Calculated properties

YSnOS2 (P4/nmm); r2SCAN+rVV10; energy above the hull (EAH): 73 meV/atom; cohesive energy (E$_{coh}$): 5.33 eV atom⁻¹; N(E$_{F}$): 0.13 per eV per atom; bare electronic specific heat coefficient γ: 1.55 mJ/(mol K²); crystal density: 4.78 g cm⁻³; spin-orbit-corrected formation energy per atom: -1.969 eV atom⁻¹
ZrVTe$_{4}$ (P2/m); r2SCAN+rVV10; energy above the hull (EAH): 74 meV/atom; cohesive energy (E$_{coh}$): 4.22 eV atom⁻¹; N(E$_{F}$): 0.36 per eV per atom; bare electronic specific heat coefficient γ: 5.04 mJ/(mol K²); crystal density: 6.41 g cm⁻³; spin-orbit-corrected formation energy per atom: -0.729 eV atom⁻¹
La$_{2}$Mg$_{3}$Ga$_{2}$ (C2/m); r²SCAN; energy above the hull (EAH): 83 meV/atom; cohesive energy (E$_{coh}$): 3.06 eV atom⁻¹; N(E$_{F}$): 0.54 per eV per atom; bare electronic specific heat coefficient γ: 8.96 mJ/(mol K²); crystal density: 4.56 g cm⁻³
Ni2VAl (Fm-3m); r²SCAN; energy above the hull (EAH): 40 meV/atom; cohesive energy (E$_{coh}$): 4.79 eV atom⁻¹; N(E$_{F}$): 0.76 per eV per atom; bare electronic specific heat coefficient γ: 7.16 mJ/(mol K²); crystal density: 6.83 g cm⁻³ [expt.: Sommerfeld coefficient = 14.168 mJ/(mol K²) (Heusler)]
body-centered cubic Tl; r²SCAN; energy above the hull (EAH): 5 meV/atom; cohesive energy (E$_{coh}$): 2.08 eV atom⁻¹; N(E$_{F}$): 0.44 per eV per atom; bare electronic specific heat coefficient γ: 1.05 mJ/(mol K²); crystal density: 11.28 g cm⁻³; spin-orbit-corrected formation energy per atom: 0.005 eV atom⁻¹ [expt.: density = 11.54 g/cm³ (β); Tl (P63/mmc): cohesive energy = 182.2 kJ/mol (atomisation enthalpy at 298 K); Tl (α, A3, P63/mmc): Sommerfeld coefficient = 1.47 mJ/(mol K²)]
V$_{4}$AuC$_{3}$ (P6$_{3}$/mmc); r²SCAN; energy above the hull (EAH): 61 meV/atom; cohesive energy (E$_{coh}$): 6.13 eV atom⁻¹; N(E$_{F}$): 0.56 per eV per atom; bare electronic specific heat coefficient γ: 10.56 mJ/(mol K²); crystal density: 8.52 g cm⁻³; spin-orbit-corrected formation energy per atom: -0.518 eV atom⁻¹
W$_{2}$FePt (P4/mmm); r²SCAN; energy above the hull (EAH): 190 meV/atom; cohesive energy (E$_{coh}$): 6.55 eV atom⁻¹; N(E$_{F}$): 0.47 per eV per atom; bare electronic specific heat coefficient γ: 4.44 mJ/(mol K²); crystal density: 17.64 g cm⁻³; spin-orbit-corrected formation energy per atom: 0.031 eV atom⁻¹
Ta$_{6}$Fe$_{5}$Ni (Immm); r²SCAN; energy above the hull (EAH): 86 meV/atom; cohesive energy (E$_{coh}$): 6.36 eV atom⁻¹; N(E$_{F}$): 0.64 per eV per atom; bare electronic specific heat coefficient γ: 18.1 mJ/(mol K²); crystal density: 13.69 g cm⁻³; spin-orbit-corrected formation energy per atom: -0.059 eV atom⁻¹
holmium nickel arsenide (HoNi₄As₂) (P4₂/mnm); r²SCAN; energy above the hull (EAH): 2 meV/atom; N(E$_{F}$): 0.70 per eV per atom; bare electronic specific heat coefficient γ: 11.55 mJ/(mol K²); crystal density: 9.49 g cm⁻³
Zr2TiPd4As4 (Pm); r²SCAN; energy above the hull (EAH): 18 meV/atom; cohesive energy (E$_{coh}$): 4.85 eV atom⁻¹; N(E$_{F}$): 0.14 per eV per atom; bare electronic specific heat coefficient γ: 3.6 mJ/(mol K²); crystal density: 8.10 g cm⁻³
Bi$_{4}$Ir$_{6}$O$_{19}$ (I23); r²SCAN; energy above the hull (EAH): 99 meV/atom; cohesive energy (E$_{coh}$): 4.61 eV atom⁻¹; N(E$_{F}$): 0.21 per eV per atom; bare electronic specific heat coefficient γ: 14.2 mJ/(mol K²); crystal density: 10.47 g cm⁻³; spin-orbit-corrected formation energy per atom: -0.914 eV atom⁻¹
VZnAl2 (I-4m2); r²SCAN; energy above the hull (EAH): 51 meV/atom; cohesive energy (E$_{coh}$): 3.55 eV atom⁻¹; N(E$_{F}$): 0.33 per eV per atom; bare electronic specific heat coefficient γ: 3.12 mJ/(mol K²); crystal density: 4.94 g cm⁻³
LaNiSbH$_{2}$ (P6$_{3}$/mmc); r²SCAN; energy above the hull (EAH): 0.0 meV/atom; cohesive energy (E$_{coh}$): 3.93 eV atom⁻¹; N(E$_{F}$): 0.11 per eV per atom; bare electronic specific heat coefficient γ: 1.35 mJ/(mol K²); crystal density: 7.27 g cm⁻³; spin-orbit-corrected formation energy per atom: -0.766 eV atom⁻¹
Y2NiPd3Al4 (P-4m2); r²SCAN; energy above the hull (EAH): 69 meV/atom; cohesive energy (E$_{coh}$): 4.76 eV atom⁻¹; N(E$_{F}$): 0.67 per eV per atom; bare electronic specific heat coefficient γ: 15.7 mJ/(mol K²); crystal density: 6.14 g cm⁻³
ScMnPd14 (P4/mmm); r²SCAN; energy above the hull (EAH): 15 meV/atom; cohesive energy (E$_{coh}$): 4.36 eV atom⁻¹; N(E$_{F}$): 1.01 per eV per atom; bare electronic specific heat coefficient γ: 37.9 mJ/(mol K²); crystal density: 10.92 g cm⁻³
LaAcTh$_{2}$As$_{4}$ (P2/m); r2SCAN+rVV10; energy above the hull (EAH): 2 meV/atom; cohesive energy (E$_{coh}$): 5.84 eV atom⁻¹; N(E$_{F}$): 0.40 per eV per atom; bare electronic specific heat coefficient γ: 7.60 mJ/(mol K²); crystal density: 8.14 g cm⁻³; spin-orbit-corrected formation energy per atom: -1.716 eV atom⁻¹
Ti$_{3}$NbIn$_{2}$C$_{2}$ (P3m1); r²SCAN; energy above the hull (EAH): 0.0 meV/atom; cohesive energy (E$_{coh}$): 5.80 eV atom⁻¹; N(E$_{F}$): 0.29 per eV per atom; bare electronic specific heat coefficient γ: 5.52 mJ/(mol K²); crystal density: 6.71 g cm⁻³
half-Heusler LiAuSb; r²SCAN; energy above the hull (EAH): 157 meV/atom; cohesive energy (E$_{coh}$): 2.86 eV atom⁻¹; N(E$_{F}$): 0.40 per eV per atom; bare electronic specific heat coefficient γ: 2.82 mJ/(mol K²); crystal density: 8.35 g cm⁻³; spin-orbit-corrected formation energy per atom: -0.350 eV atom⁻¹
Sr$_{3}$AgAl$_{3}$Ge$_{2}$ (P$\bar{6}$2m); r²SCAN; energy above the hull (EAH): 69 meV/atom; cohesive energy (E$_{coh}$): 3.42 eV atom⁻¹; N(E$_{F}$): 0.21 per eV per atom; bare electronic specific heat coefficient γ: 4.41 mJ/(mol K²); crystal density: 4.63 g cm⁻³
Sr$_{7}$LaFe$_{8}$O$_{24}$ (Pm$\bar{3}$m); r2SCAN+U; energy above the hull (EAH): 0.0 meV/atom; N(E$_{F}$): 0.09 per eV per atom; bare electronic specific heat coefficient γ: 8.0 mJ/(mol K²); crystal density: 5.71 g cm⁻³
Sr$_{4}$Ru$_{4}$O$_{11}$ (Pm); r²SCAN; energy above the hull (EAH): 103 meV/atom; cohesive energy (E$_{coh}$): 5.30 eV atom⁻¹; N(E$_{F}$): 0.34 per eV per atom; bare electronic specific heat coefficient γ: 15.4 mJ/(mol K²); crystal density: 6.36 g cm⁻³
Nb$_{2}$VW$_{2}$Mo$_{4}$ (C2/m); r²SCAN; energy above the hull (EAH): 57 meV/atom; cohesive energy (E$_{coh}$): 6.28 eV atom⁻¹; N(E$_{F}$): 0.49 per eV per atom; bare electronic specific heat coefficient γ: 10.44 mJ/(mol K²); crystal density: 11.47 g cm⁻³; spin-orbit-corrected formation energy per atom: -0.055 eV atom⁻¹
Zr$_{4}$Cu$_{3}$Au (Pmm2); r²SCAN; energy above the hull (EAH): 53 meV/atom; cohesive energy (E$_{coh}$): 4.96 eV atom⁻¹; N(E$_{F}$): 0.91 per eV per atom; bare electronic specific heat coefficient γ: 17.12 mJ/(mol K²); crystal density: 8.59 g cm⁻³; spin-orbit-corrected formation energy per atom: -0.246 eV atom⁻¹
NdPtSn (P-62m); r²SCAN (remark: 4f levels left out); energy above the hull (EAH): 0.0 meV/atom; N(E$_{F}$): 0.29 per eV per atom; bare electronic specific heat coefficient γ: 2.04 mJ/(mol K²); crystal density: 11.03 g cm⁻³; spin-orbit-corrected formation energy per atom: -1.125 eV atom⁻¹
VFeRuZn (F$\bar{4}$3m); r²SCAN; energy above the hull (EAH): 138 meV/atom; cohesive energy (E$_{coh}$): 4.39 eV atom⁻¹; N(E$_{F}$): 0.80 per eV per atom; bare electronic specific heat coefficient γ: 7.52 mJ/(mol K²); crystal density: 8.86 g cm⁻³
Rh$_{2}$PdPt$_{9}$ (P4/mmm); r²SCAN; energy above the hull (EAH): 9 meV/atom; cohesive energy (E$_{coh}$): 5.53 eV atom⁻¹; N(E$_{F}$): 1.24 per eV per atom; bare electronic specific heat coefficient γ: 35.2 mJ/(mol K²); crystal density: 18.97 g cm⁻³
NbRuRhGe (I$\bar{4}$m2); r²SCAN; energy above the hull (EAH): 53 meV/atom; cohesive energy (E$_{coh}$): 5.98 eV atom⁻¹; N(E$_{F}$): 0.28 per eV per atom; bare electronic specific heat coefficient γ: 2.64 mJ/(mol K²); crystal density: 10.42 g cm⁻³
LaYAg$_{2}$As$_{4}$ (P4mm); r²SCAN; energy above the hull (EAH): 44 meV/atom; cohesive energy (E$_{coh}$): 4.05 eV atom⁻¹; N(E$_{F}$): 0.22 per eV per atom; bare electronic specific heat coefficient γ: 4.16 mJ/(mol K²); crystal density: 7.15 g cm⁻³
SrCePd$_{2}$Sn$_{4}$ (Amm2); r²SCAN; energy above the hull (EAH): 5 meV/atom; cohesive energy (E$_{coh}$): 4.12 eV atom⁻¹; N(E$_{F}$): 0.38 per eV per atom; bare electronic specific heat coefficient γ: 7.20 mJ/(mol K²); crystal density: 7.42 g cm⁻³; spin-orbit-corrected formation energy per atom: -0.741 eV atom⁻¹
Ti3Ge (I4/mmm); r²SCAN; energy above the hull (EAH): 82 meV/atom; cohesive energy (E$_{coh}$): 4.90 eV atom⁻¹; N(E$_{F}$): 0.68 per eV per atom; bare electronic specific heat coefficient γ: 6.40 mJ/(mol K²); crystal density: 5.55 g cm⁻³
ScPdSn$_{2}$ (P4/mmm); r²SCAN; energy above the hull (EAH): 121 meV/atom; cohesive energy (E$_{coh}$): 4.20 eV atom⁻¹; N(E$_{F}$): 0.47 per eV per atom; bare electronic specific heat coefficient γ: 4.44 mJ/(mol K²); crystal density: 8.00 g cm⁻³; spin-orbit-corrected formation energy per atom: -0.534 eV atom⁻¹
Y$_{5}$Ni$_{19}$ (R$\bar{3}$m); r²SCAN; energy above the hull (EAH): 0.0 meV/atom; cohesive energy (E$_{coh}$): 4.87 eV atom⁻¹; N(E$_{F}$): 0.71 per eV per atom; bare electronic specific heat coefficient γ: 40.1 mJ/(mol K²); crystal density: 7.89 g cm⁻³